Compound & Space group & Theory & Result \\
\hline
Cr5N6 (chromium nitride) & P6_3/mcm & r2SCAN & real permittivity ε′ at 633 nm 14; imaginary dielectric function ε_2(633 nm) 20 \\
ZnCdAt4 & P222_1 & LDA & calculated minimum direct energy gap 1.450 eV \\
YBiO3 (yttrium bismuth oxide) & R-3 & r2SCAN & rms vibrational amplitude of yttrium in the c direction at 298 K 0.086 Å; √⟨u_⊥c²⟩ of Y at 298 K 0.071 Å; rms vibrational amplitude of bismuth in the c direction at 298 K 0.087 Å; √⟨u_⊥c²⟩ of Bi at 298 K 0.086 Å; rms vibrational amplitude of oxygen in the c direction at 298 K 0.102 Å; √⟨u_⊥c²⟩ of O at 298 K 0.097 Å \\
TiGaGe (titanium gallium germanide) & Cmcm & r2SCAN & bare conduction-electron plasma energy E_p 4.54 eV; minimum unscreened ħω_p over polarizations 3.88 eV; lowest bulk plasmon energy 17.15 eV; total solar absorptance of an opaque surface 45 %; visible transmittance T_vis at a film thickness of 10 nm 18 %; width of the hyperbolic region 0.00 eV \\
Sc6BBi2 & Fm-3m & r2SCAN & CIELAB lightness 76; CIELAB a* -2; b* 9; chroma C* 9 \\
Li4ZnTeO6 & Fddd & HSE06 & total magnetic moment per atom 0.00 μ_B/atom \\
LaAuTe (lanthanum gold telluride) & P4/nmm & r2SCAN+rVV10 & Fermi-level DOS projected onto La 5d orbitals (per eV per La atom) 0.11; Fermi-level DOS projected onto La 4f orbitals (per eV per La atom) 0.004; Fermi-level DOS projected onto Au 5d orbitals (per eV per Au atom) 0.019; Fermi-level DOS projected onto Te 5s orbitals (per eV per Te atom) 0.00; Fermi-level DOS projected onto Te 5p orbitals (per eV per Te atom) 0.013 \\
HgZn3O4 (mercury zinc oxide) & Pmn2_1 & r2SCAN & mean force-constant self-term for Hg 105 N/m; mean force-constant self-term for Zn 167 N/m; mean force-constant self-term for O 177 N/m \\